First-principles data

Formula; Space group; Functional; Interband ε2 (3 eV); Interband ε2 (5 eV)
Mg6In5Sn; Cmmm; r2SCAN; 8.7; 1.4
WNi2RhPt; P2_1/m; r2SCAN; 28; 9.1